Simulation summary

Crystal & Symmetry & Theory & Volume per atom [Å^3/atom] \\
\hline
CdCu & P4/mmm & HISS+SOC & 16.1 \\
Th2TaVN6 & P21/c & r²SCAN & 12.3 \\
MgCo2Sn & No. 123 & HSE06 & 13.6 \\
NaLi3NiTeO6 & C2 & r2SCAN+U & 9.8 \\
Ti3Si5C8 & P3m1 & r²SCAN & 11.4 \\
Fr2CeAg2Te4 & No. 12 & r2SCAN+rVV10 & 36.1 \\
TiPtZn2 & F-43m & r²SCAN & 14.5 \\
Na3La2PaS6 & No. 12 & r²SCAN & 24.8 \\
C14H8N2O2 & No. 14 & r2SCAN+rVV10 & 9.8 \\
AlBN2 & P-4m2 & LDA & 7.9 \\
Fe2Pd3Ni & No. 12 & EAM (force field) & 13.3 \\
CaTi2In4 & No. 139 & PET-OMat-S (machine-learned potential) & 22.5 \\
Th2C3 & No. 220 & PBEsol & 15.2 \\
Hf6IrCo & I4/mmm & MACE-MPA-0 (machine-learned potential) & 19.4 \\
CaVHSiO4 & No. 15 & r2SCAN+U & 10.9 \\
CaNi2As2 & No. 164 & r²SCAN & 17.9 \\